hexagonal Be4TeO7 [P63mc] (temperature: 300) was studied in r2SCAN, where its κL,c(300 K) from DFT (r2SCAN) + phonon BTE equals 51.05 W m⁻¹ K⁻¹.